Computed values

At the PBE+U level, RbCuNiF6 in C2/c shows a volume of the conventional unit cell of 541.8 Å³ and a number of formula units Z of 4.
According to r2SCAN, HfZrGe$_{2}$ in No. 166 has a conventional cell volume (hexagonal axes) of 241.9 Å³ and a number of formula units Z of 3.